Calculations on Fe6PbO8 (space group I4/mmm) with PBE+U yield a magnetic moment per formula unit of 0.00 μB.
With r²SCAN, we obtain for Ni3Pt (space group I4/mmm) a magnetic moment per formula unit of 2.80 μB.
Calculations on LiCo3O4 (space group Pmn21) with r²SCAN yield a magnetic moment per formula unit of 0.00 μB.
With r²SCAN, we obtain for CoPdAu2Ni3 (space group Imm2) (remark: another spin order may be lower) a magnetic moment per formula unit of 4.23 μB.
With r²SCAN+rVV10, we obtain for AgHg2GaSe4 (space group I-42m) a magnetic moment per formula unit of 0.00 μB.
Calculations on Cs4CoO2Te (space group Immm) with r²SCAN+rVV10 yield a magnetic moment per formula unit of 0.00 μB.
Calculations on TaVC (space group Pca21) with r²SCAN yield a magnetic moment per formula unit of 0.00 μB.
Calculations on Mn4PdPtNi6 (space group C2/m) with optPBE-vdW (remark: another spin order may be lower) yield a magnetic moment per formula unit of 17.44 μB.